| Compound | Symmetry | Case | Method | Remark | Result |
|---|---|---|---|---|---|
| potassium lithium sulphate | P63 | - | DFT-r2SCAN | - | gap slope with pressure 88.7 meV/GPa; theoretical gap slope with log volume -3.51 eV; theoretical least direct gap slope with log volume -3.76 eV; hydrostatic bulk modulus 39.5 GPa |
| Na3HgF6 | R3 | 12 GPa | DFT-r2SCAN | doubtful: the average over energy may be far from the value at the Fermi level itself, and can even change the other way | density of states within about 0.2 eV of the Fermi level 0.935 states/eV per atom |
| Co3InSnS2 | R-3m | - | DFT-HSE06 | - | theoretical band gap 0.72 eV |
| Ba4RhAuZn2 | P-6m2 | - | r²SCAN+rVV10 | - | states at the Fermi level 0.56 per eV per atom |
| L12 ZrPt3 | Pm-3m | electrons | HSE06 + SOC | - | Seebeck coefficient at 900 K (doping 1e+18 per cm³) -11 μV/K; Seebeck coefficient at 900 K (doping 1e+19 per cm³) -11 μV/K; Seebeck coefficient at 900 K (doping 1e+20 per cm³) -13 μV/K; Seebeck coefficient at 900 K (doping 1e+21 per cm³) -30 μV/K |
| amorphous Al73Hf27 oxynitride with 47% N | - | - | r²SCAN+rVV10 | a learned potential made the glass | density 5.44 g/cm³ |
| MgNiBi | P4/nmm | - | DFT-r2SCAN | - | states at Fermi level with spin-orbit coupling 0.48 per eV per atom |
| Pd3Sn2As | Cmc21 | - | DFT-r2SCAN | - | interband ε2 (3 eV) 14; interband ε2 (5 eV) 6.9 |
| TaNb4Ga3 | I4/mcm | - | DFT-r2SCAN | - | field gradient Vzz (Ta) 12.0 ×10²¹ V/m²; field gradient's asymmetry (Ta) 0.00; quadrupole coupling size (Ta) 917 MHz; highest NQR line (Ta) 197 MHz; field gradient Vzz (Nb) -1.55 ×10²¹ V/m²; field gradient's asymmetry (Nb) 0.66 |
| RbY5Se8 | C2/m | - | r²SCAN+rVV10 | - | electrons per atom (filled shells, Rb 4p) 6.0; band centre from the valence band top (filled shells, Rb 4p) -10.73 eV; electrons per atom (filled shells, Y 4d) 1.8; electrons per atom (filled shells, Se 4p) 4.8; band centre from the valence band top (filled shells, Se 4p) -1.63 eV |
| BaNi2P2 | Fddd | - | DFT-r2SCAN | - | nearest neighbours (Ni–P) 2.24 Å; nearest neighbours (Ba–P) 3.22 Å |
| LiTl2CuS2 | Ibam | - | r²SCAN+rVV10 shifted to the HSE06 gap | - | refractive index at 589 nm (along a) 3.95; refractive index at 589 nm (along b) 3.71; refractive index at 589 nm (along c) 4.19 |